Calculated properties

| Compound | Space group | Case | Theory | r2SCAN Boltzmann-equation mean phonon linewidth relative to frequency at 300 K [%] | Fractional contribution of intermode tunnelling to κ_ph at T = 300 K from the phonon Boltzmann equation in r2SCAN [%] |
|---|---|---|---|---|---|
| MgVS2 | R-3m | temperature: 300 | Boltzmann equation in r2SCAN+rVV10 | 1.10 | 2.00 |